Calculated properties

GaCuBaP2 (C2/m, no. 12)
functional: DFT-r2SCAN
calculated electronic band gap: 0.10 eV